Ag3 Br6 Cl2 Os1 [C2/m] by r²SCAN+rVV10 → theoretical E_gap with SO coupling 0.00 eV
(001)-oriented Ba3 Fe2 O6 surface [I4/mmm], top layer O, then Ba by r²SCAN+U → out-of-plane displacement of outer oxygen atoms (positive away from the slab centre) -0.02 Å
Ir1 O6 Sr1 Y1 [P3̄1c] by r2SCAN → D(EF) with spin-orbit interaction 0.56 per eV per atom
Pb2Sn2HgS5 [Cm] by PET-MAD-S 1.6 (machine-learned potential) → lowest zone-center optical phonon frequency (negative if imaginary) 27.04 cm⁻¹
Sc3Zr2Cu3 [Immm] by r2SCAN → mean Bader basin volume V_Bader of Sc 12.1 Å^3, mean Bader basin volume V_Bader of Zr 22.7 Å^3, mean Bader basin volume V_Bader of Cu 22.6 Å^3
Pb₂ZrTiO₆(110) [I4mm] [perovskite (100)]/ZnSe(100) [F4̄3m] by r²SCAN+rVV10 → work of separation 1.08 J/m², shortest interfacial contact distance 1.89 Å
ErMn2O5 [Pbam] by r²SCAN+U → rigidity modulus 94 GPa, modulus of elasticity 239 GPa
Sr2TiSnO6 [Fm-3m] by r2SCAN → theoretical energy band gap 3.57 eV
LiTlHgTe2 [C2/m] by r²SCAN+rVV10 → average partial charge on lithium by Bader partitioning 0.88 e, average partial charge on thallium by Bader partitioning 0.49 e, average partial charge on mercury by Bader partitioning 0.13 e, average partial charge on tellurium by Bader partitioning -0.75 e
ZrMo2O8 [Pmn21], +2% uniaxial strain along [001] by HSE06+BSE → binding energy E_bind of the lowest momentum-direct exciton 1.290 eV, E_opt (first bright exciton) 3.599 eV, RI at 589 nm (incl. excitons) 2.055
ordered Hg₀.₅Zn₀.₅S [Pmn2₁], S-on-Zn antisite, under the most favorable growth conditions for the defect by r²SCAN with HSE06 band edges → ΔHf (EF = E_VBM + Eg/2) 1.62 eV
CrB-type manganese monoboride by r2SCAN → formation energy -0.46 eV per atom [expt.: MnB (Pnma): formation enthalpy -75.3 kJ/mol (298 K)]
Cu2 S2 Se2 Si1 Zn1 [C2], interstitial H atom by HSE06 → charge-state transition level (+/-) referenced to the VBM 0.94 eV, charge-state transition level (+/-) under the CBM 1.12 eV
Ca2VO4Cl [Pbcm], F on O's site, site 8e at 0.21 0.57 0.03 by r²SCAN with HSE06 band edges (remark: further charges may be stable) → zero-phonon line for hole capture in charge state 0 3.11 eV, relaxation energy E_rel (hole capture, initial charge 0) 1.26 eV, mean phonon energy of the q → q + 1 hole-capture transition with q = 0 64 meV, lower limit on the Huang–Rhys factor for hole capture by a center of charge 0 19.6, peak emission energy Eem for hole capture at charge 0 (if radiative) 1.85 eV
Am1 P1 Rb1 S4 [P2₁/m] by r²SCAN+rVV10 → DOS effective mass md* of the conduction band 0.56 m_0, 300 K effective density of conduction-band states NC 1.1e+19 cm^-3, energy distance to the next-lowest conduction band with the same spin orientation 0.41 eV, energy of the opposite-spin conduction band minimum above the CBM 0.03 eV, hole effective mass 5.0 m_0, m*_DOS,h 5.0 m_0
C28H26Cu2N6S4 [P-1] by r²SCAN+rVV10 → me* 13.00 m_0
ordered Hg₀.₅Cd₀.₅Te [Pnma], temp. 300 K by r²SCAN+rVV10 → 50% thermal conductivity accumulation frequency 19 cm⁻¹, 90% thermal conductivity accumulation frequency 47 cm⁻¹
BaAuZnIn [R3m], (11-20) surface, 6.8 Å film by optPBE-vdW (remark: doubtful) → DOS near EF (about ±0.2 eV) 0.749 states/eV per atom
Ba3 F16 Mg4 Sr1 [Cm] by DD-r²SCANH with spin-orbit coupling → theoretical energy band gap 12.56 eV
Se2 Sn4 Te3 Zn1 [R3m] by r2SCAN → atomic volume 30.2 A^3/atom
(0001)-oriented B2 Ir3 Sm1 surface [P6/mmm], top layer a half layer of SmB₂, then 3 Ir by r2SCAN → direction-averaged surface stress (tensile positive) -1.3 N/m
Al2 Cu3 Ni1 [Cmmm] by r2SCAN → plasma energy 7.21 eV, rms Fermi velocity ⟨v_F²⟩^(1/2) 8.38 ×10⁵ m/s, bulk resistivity × electron mean free path 8.12 ×10⁻¹⁶ Ω m², smallest principal plasma frequency 6.94 eV, Drude plasma energy (maximum over directions) 7.46 eV, resistivity × MFP along the best axis 7.90 ×10⁻¹⁶ Ω m²
Sr2Ru3O8 [C2/m], (110) surface by r2SCAN → surface energy per unit area 1.01 J/m²
Cd1 O10 Pb6 Te1 [C222₁] by r2SCAN → Te 5s PDOS per atom integrated over occupied states 0.7, VBM-referenced center of mass of the occupied Te 5s partial DOS -9.59 eV, Te 5p PDOS per atom integrated over occupied states 1.3, VBM-referenced center of mass of the occupied Te 5p partial DOS -5.15 eV, O 2p PDOS per atom integrated over occupied states 5.0, VBM-referenced center of mass of the occupied O 2p partial DOS -2.33 eV